Simulation summary

Task: estimate the PBEsol result for Ca3Rh2Ge3 (calcium rhodium germanide) in Cmcm.
Answer: volume of the conventional unit cell 647.0 Å³ and number of formula units Z 4

Task: estimate the r²SCAN+rVV10 result for Na2 O3 Si1 in Cc.
Answer: volume of the conventional unit cell 293.3 Å³ and number of formula units Z 4

Q: What does r2SCAN give for CdZn5Te6 in Pmm2?
A: The volume of the conventional unit cell (12 atoms) is 355.3 Å³ and the volume per atom is 29.61 Å³.

Task: estimate the vdW-DF-cx result for LiGaO2 in P63/mmc.
Answer: volume of the conventional unit cell (Z = 2) 89.40 Å³

Q: What does r²SCAN+rVV10 give for Sn2TaO6 in P2/c?
A: The volume of the conventional unit cell (36 atoms) is 446.4 Å³.

Q: What does HSE06+D3(BJ) give for Ga3 K3 S2 Se1 Te3 in P1?
A: The volume of the conventional unit cell is 322.1 Å³ and the number of formula units Z is 1.

Task: estimate the HSE06 result for Pb1 Se1 Sn4 Te4 in I4mm.
Answer: volume of the conventional unit cell (20 atoms) 641.0 Å³

Task: estimate the PET-OMat-S (machine-learned potential) result for YHfTi2N4 (yttrium hafnium titanium nitride) in P2/m.
Answer: volume of the conventional unit cell 90.08 Å³ and number of formula units Z 1

Q: What does PBE give for CaNiAl2 intermetallic in Cmcm?
A: The volume of the conventional unit cell is 301.1 Å³ and the number of formula units Z is 4.

Task: estimate the LDA result for ordered Zr0.5Ti0.5O2 in Pc.
Answer: volume of the conventional unit cell 126.4 Å³ and number of atoms in the cell 12

Task: estimate the r²SCAN+rVV10 result for Ge1 I3 Na1 in R3c.
Answer: volume of the conventional unit cell (hexagonal axes) 1112 Å³, number of atoms in the cell 30 and volume per atom 37.08 Å³

Q: What does vdW-DF3-opt2 give for Cd1 Hg5 S5 Se1 in P3m1?
A: The volume of the conventional unit cell (12 atoms) is 321.0 Å³.